compound, symmetry, system, method, electronic density of states near the Fermi level (within about 0.2 eV) [states/eV per atom], Drude plasma energy ħω_p averaged over directions [eV], Drude plasma frequency for light polarized in the basal plane [eV], c-axis Drude plasma frequency [eV], orientation-averaged ρλ product [10⁻¹⁶ Ω m²], product of resistivity and electron mean free path in the ab plane [10⁻¹⁶ Ω m²]
Sc2TiN3, "P-3m1, #164", constrained to the Sc2HfN3 lattice, GGA-PBEsol, 0.250, 4.207, 4.699, 2.990, 16.06, 12.98